Calculated properties

- Ca3Cu2Zn2As4 (P-3m1, trigonal), substitutional lanthanum impurity at the calcium site, 1a site (0, 0, 0), most favorable growth conditions for the defect: r²SCAN with HSE06 band edges E_form at the VBM (q = +1) 0.57 eV, E_form at the VBM (q = 0) 0.92 eV, E_form at the VBM (q = -2) 3.02 eV
- amorphous Si2N2O, electrons trapped by the film itself, mean over sites: HSE (remark: this method failed its lab check in oxides; a learned potential made the glass) acceptor level (0/-) above E_v 3.75 eV, acceptor level (0/-) below E_c 0.93 eV, double acceptor level (-/2-) above E_v 3.22 eV, double acceptor level (-/2-) below E_c 1.46 eV, transition level (0/2-) above E_v 3.49 eV, transition level (0/2-) below E_c 1.20 eV
- RbCuCl3 (Pbcn): r²SCAN+U+rVV10 largest on-site spin moment (sphere-integrated) 0.59 Bohr magnetons, energy difference E_non-AM − E_AM between the most stable non-altermagnetic and altermagnetic orders -0.3 meV per magnetic atom
- Tl2HgPdCl6 (C2/m, monoclinic): r²SCAN+rVV10 m_h at 4° to the (001) plane normal 0.99 mₑ, hole mass along the b-axis 3.6 mₑ, hole effective mass at 4° from the a axis 5.6 mₑ
- Heusler Co2MnSb (Fm-3m): GGA-PBEsol minimum optical phonon frequency ω_min at the Γ point (imaginary modes negative) 198.9 cm^-1
- RbKBaCu (P-3m1, trigonal), spin-orbit: if heavy: r²SCAN with the coupling to phonons r2SCAN electronic specific heat coefficient γ, including any spin-orbit correction 8.74 mJ/(mol K²)
- AgZnPdF6 (C2/c): r²SCAN modulus of rigidity 15.1 GPa, Young's modulus E 41.3 GPa, Poisson's ratio σ 0.37, crystallographic density D_x 5.16 g/cm^3, bulk modulus 44.7 GPa, elastic anisotropy index Aᵁ 1.3
- amorphous SiO2, substitutional magnesium impurity at the silicon site, site-averaged: HSE (remark: this method failed its lab check; a learned potential made the glass; HSE06 spreads holes too much in silica) acceptor level (0/-) above E_v 3.01 eV, acceptor level (0/-) below E_c 4.48 eV, double acceptor level (-/2-) above E_v 3.80 eV, double acceptor level (-/2-) below E_c 3.69 eV
- La2Ni4GaSn3 (P-4m2, tetragonal): r²SCAN optical dielectric constant (real part, 633 nm) -2.3, ε″(633 nm) 12
- RaPo (Fm-3m, cubic): HSE12 computed band gap 2.42 eV
- KCd(CO3)F (P-6c2, hexagonal), conduction electrons: r²SCAN + spin-orbit coupling thermopower S with 1e+18 carriers/cm³ at 900 K -562 μV K⁻¹, thermopower S with 1e+19 carriers/cm³ at 900 K -364 μV K⁻¹, thermopower S with 1e+20 carriers/cm³ at 900 K -178 μV K⁻¹
- BaLaZn2Ge2 (P-3m1): HSE minimum optical phonon frequency ω_min at the Γ point (imaginary modes negative) 69.41 cm^-1